DFT results

## Ni4Sb in C2/c
DFT (r2SCAN) results
remark: the magnetic order is undecided
magnetic moment: 0.00 μB per formula unit